| formula | symmetry | theory | αV/3 at 100 K [×10⁻⁶ K⁻¹] | αV/3 at 200 K [×10⁻⁶ K⁻¹] | αV/3 at 300 K [×10⁻⁶ K⁻¹] | αV/3 at 400 K [×10⁻⁶ K⁻¹] | αV/3 at 500 K [×10⁻⁶ K⁻¹] | αV/3 at 700 K [×10⁻⁶ K⁻¹] |
|---|---|---|---|---|---|---|---|---|
| Mg6MnO8 | Fm-3m | r2SCAN+U | 1.9 | 6.8 | 9.4 | 10.7 | 11.4 | 12.1 |
| wurtzite-derived Mg2PN3 | - | DFT-r2SCAN | 1.0 | 3.4 | 5.0 | 6.0 | 6.6 | 7.2 |
| Ti2GaC MAX phase | No. 194 | DFT-r2SCAN | 3.8 | 6.3 | 7.5 | 8.0 | 8.4 | 8.7 |